First-principles data

formula, symmetry, method, result
ZrVI6, "P-31m, trigonal", r2SCAN+D4, cell volume 309.7 Å³; number of atoms in the cell 8
CdAu2Al, "P4/mmm, tetragonal", HISS+SOC, cell volume (4 atoms) 69.84 Å³
BaPdIn, "P213, cubic", DFT (r2SCAN), cell volume V (12 atoms) 377.3 Å³
CaNiP2O7, "P-1, triclinic", PBE+U, cell volume 258.7 Å³; number of formula units Z 2; volume per atom 11.76 Å³